Simulation summary

Q: What does r2SCAN+rVV10 give for Ni2SbTe2 in P6_3/mmc, #194?
A: The electron occupation of the 5s subshell per tellurium atom is 1.9, the occupied Te 5s band centre relative to EF is -11.60 eV, the electron occupation of the 5p subshell per tellurium atom is 4.2 and the occupied Te 5p band centre relative to EF is -3.37 eV.

Q: What does r2SCAN meta-GGA give for Sr2PtCu3Sb4 in P-4m2?
A: The electron occupation of the 5d subshell per platinum atom is 9.3, the occupied Pt 5d band centre relative to EF is -3.32 eV, the electron occupation of the 3d subshell per copper atom is 9.8, the occupied Cu 3d band centre relative to EF is -3.33 eV, the electron occupation of the 5s subshell per antimony atom is 1.7 and the occupied Sb 5s band centre relative to EF is -9.77 eV.

Task: estimate the r2SCAN meta-GGA result for Y10Ga3Bi3 in P-62m, #189.
Answer: electron occupation of the 4d subshell per yttrium atom 2.0, occupied Y 4d band centre relative to EF -1.64 eV, electron occupation of the 4s subshell per gallium atom 1.2, occupied Ga 4s band centre relative to EF -6.00 eV, electron occupation of the 4p subshell per gallium atom 2.6 and occupied Ga 4p band centre relative to EF -1.36 eV

Q: What does r2SCAN meta-GGA give for W3B in Cmcm, #63?
A: The electron occupation of the 5d subshell per tungsten atom is 4.9, the occupied W 5d band centre relative to EF is -3.21 eV, the electron occupation of the 2p subshell per boron atom is 2.7 and the occupied B 2p band centre relative to EF is -4.48 eV.

Task: estimate the r2SCAN meta-GGA result for Sc3Fe7Ga2 in R-3m, #166.
Answer: electron occupation of the 3d subshell per scandium atom 1.9, occupied Sc 3d band centre relative to EF -1.57 eV, electron occupation of the 3d subshell per iron atom 6.8, occupied Fe 3d band centre relative to EF -2.27 eV, electron occupation of the 4s subshell per gallium atom 1.2 and occupied Ga 4s band centre relative to EF -6.90 eV

Q: What does r2SCAN meta-GGA give for Nb3GaSi in Cmmm, #65?
A: The electron occupation of the 4d subshell per niobium atom is 4.3, the occupied Nb 4d band centre relative to EF is -2.41 eV, the electron occupation of the 4s subshell per gallium atom is 1.0, the occupied Ga 4s band centre relative to EF is -7.43 eV, the electron occupation of the 4p subshell per gallium atom is 2.3 and the occupied Ga 4p band centre relative to EF is -3.16 eV.

Q: What does r2SCAN+rVV10 give for Ba5BiSbO2 in P4/mmm, #123?
A: The electron occupation of the 5s subshell per antimony atom is 1.8, the occupied Sb 5s band center relative to the valence band maximum is -7.82 eV, the electron occupation of the 5p subshell per antimony atom is 4.8, the occupied Sb 5p band center relative to the valence band maximum is -1.03 eV, the electron occupation of the 2p subshell per oxygen atom is 5.3 and the occupied O 2p band center relative to the valence band maximum is -2.52 eV.

Task: estimate the r2SCAN+rVV10 result for KTl2NpCl8 in P2/m, #10.
Answer: electron occupation of the 3p subshell per potassium atom 6.0, occupied K 3p band centre relative to EF -12.20 eV, electron occupation of the 6s subshell per thallium atom 1.8, occupied Tl 6s band centre relative to EF -3.49 eV, electron occupation of the 6p subshell per thallium atom 0.9 and electron occupation of the 6d subshell per neptunium atom 2.1

Task: estimate the r2SCAN meta-GGA result for Ti4Pt2In5 in P2/m, #10.
Answer: electron occupation of the 5p subshell per indium atom 2.3 and occupied In 5p band centre relative to EF -3.38 eV

Task: estimate the r2SCAN meta-GGA result for Ba2AuAl7 in P-4m2, #115.
Answer: electron occupation of the 5p subshell per barium atom 5.9, occupied Ba 5p band centre relative to EF -13.34 eV, electron occupation of the 5d subshell per gold atom 9.6, occupied Au 5d band centre relative to EF -4.94 eV, electron occupation of the 3p subshell per aluminum atom 2.4 and occupied Al 3p band centre relative to EF -2.76 eV

Task: estimate the r2SCAN meta-GGA result for La5Ge3 in P6_3/mcm, #193.
Answer: electron occupation of the 4p subshell per germanium atom 3.0 and occupied Ge 4p band centre relative to EF -1.65 eV

Q: What does r2SCAN meta-GGA give for Sc3Ni4As4 in Pm, #6?
A: The electron occupation of the 3d subshell per scandium atom is 1.9, the occupied Sc 3d band centre relative to EF is -2.48 eV, the electron occupation of the 3d subshell per nickel atom is 8.9, the occupied Ni 3d band centre relative to EF is -1.99 eV, the electron occupation of the 4s subshell per arsenic atom is 1.6 and the occupied As 4s band centre relative to EF is -11.81 eV.

Task: estimate the r2SCAN meta-GGA result for Sc4V2Al3C3 in C2/c, #15.
Answer: electron occupation of the 3d subshell per scandium atom 1.8, occupied Sc 3d band centre relative to EF -2.16 eV, electron occupation of the 3d subshell per vanadium atom 3.8, occupied V 3d band centre relative to EF -2.23 eV, electron occupation of the 3p subshell per aluminum atom 2.4 and occupied Al 3p band centre relative to EF -2.45 eV

Task: estimate the r2SCAN meta-GGA result for Pd6PtAg in Fm-3m, #225.
Answer: electron occupation of the 4d subshell per palladium atom 9.3, occupied Pd 4d band centre relative to EF -2.47 eV, electron occupation of the 5d subshell per platinum atom 9.0, occupied Pt 5d band centre relative to EF -2.90 eV, electron occupation of the 4d subshell per silver atom 9.8 and occupied Ag 4d band centre relative to EF -4.09 eV

Task: estimate the r2SCAN meta-GGA result for Ag6ZnAl in P-6m2, #187.
Answer: electron occupation of the 4d subshell per silver atom 9.8, occupied Ag 4d band centre relative to EF -5.19 eV, electron occupation of the 3d subshell per zinc atom 10, occupied Zn 3d band centre relative to EF -7.79 eV, electron occupation of the 3p subshell per aluminum atom 2.8 and occupied Al 3p band centre relative to EF -3.37 eV

Q: What does r2SCAN meta-GGA give for BaMgAsF in P4/nmm, #129?
A: The electron occupation of the 5p subshell per barium atom is 6.0, the occupied Ba 5p band center relative to the valence band maximum is -12.72 eV, the electron occupation of the 4s subshell per arsenic atom is 1.8, the occupied As 4s band center relative to the valence band maximum is -9.52 eV, the electron occupation of the 4p subshell per arsenic atom is 4.9 and the occupied As 4p band center relative to the valence band maximum is -1.35 eV.

Q: What does r2SCAN+U give for BaFe2(P2O7)2 in P-1, #2?
A: The electron occupation of the 2p subshell per oxygen atom is 5.1 and the occupied O 2p band center relative to the valence band maximum is -2.82 eV.

Task: estimate the r2SCAN meta-GGA result for CrPd8Au2 in C2/m, #12.
Answer: electron occupation of the 3d subshell per chromium atom 4.7, occupied Cr 3d band centre relative to EF -1.96 eV, electron occupation of the 4d subshell per palladium atom 9.3, occupied Pd 4d band centre relative to EF -2.47 eV, electron occupation of the 5d subshell per gold atom 9.7 and occupied Au 5d band centre relative to EF -4.06 eV

Task: estimate the r2SCAN meta-GGA result for La6Rh20P13 in P-3, #147.
Answer: electron occupation of the 5d subshell per lanthanum atom 2.2, occupied La 5d band centre relative to EF -3.31 eV, electron occupation of the 4f subshell per lanthanum atom 0.2, occupied La 4f band centre relative to EF -2.29 eV, electron occupation of the 4d subshell per rhodium atom 8.2 and occupied Rh 4d band centre relative to EF -3.23 eV

Task: estimate the r2SCAN+rVV10 result for As2Se2S in C2/m, #12.
Answer: electron occupation of the 4s subshell per arsenic atom 1.9, occupied As 4s band center relative to the valence band maximum -10.38 eV, electron occupation of the 4p subshell per arsenic atom 2.7, electron occupation of the 4p subshell per selenium atom 4.3, occupied Se 4p band center relative to the valence band maximum -2.92 eV and electron occupation of the 3p subshell per sulfur atom 4.4

Q: What does r2SCAN+rVV10 give for MgPu2Br6 in C2/m, #12?
A: The electron occupation of the 6d subshell per plutonium atom is 1.9, the electron occupation of the 5f subshell per plutonium atom is 5.5, the occupied Pu 5f band center relative to the valence band maximum is -0.88 eV, the electron occupation of the 4p subshell per bromine atom is 5.4 and the occupied Br 4p band center relative to the valence band maximum is -4.59 eV.

Task: estimate the r2SCAN+rVV10 result for C12H21NO3S in P21.
Answer: electron occupation of the 2p subshell per carbon atom 2.9, occupied C 2p band center relative to the valence band maximum -4.30 eV, electron occupation of the 1s subshell per hydrogen atom 0.7, occupied H 1s band center relative to the valence band maximum -4.99 eV, electron occupation of the 2p subshell per oxygen atom 4.7 and occupied O 2p band center relative to the valence band maximum -3.41 eV

Task: estimate the r2SCAN+rVV10 result for Cs4PdAs2S8 in P-1, #2.
Answer: electron occupation of the 5p subshell per cesium atom 6.0, occupied Cs 5p band center relative to the valence band maximum -7.58 eV, electron occupation of the 4d subshell per palladium atom 8.9, occupied Pd 4d band center relative to the valence band maximum -2.15 eV, electron occupation of the 4s subshell per arsenic atom 1.4 and occupied As 4s band center relative to the valence band maximum -12.80 eV

Q: What does r2SCAN meta-GGA give for MgPtNpO6 in P-31c, #163?
A: The electron occupation of the 2p subshell per oxygen atom is 4.7 and the occupied O 2p band center relative to the valence band maximum is -3.01 eV.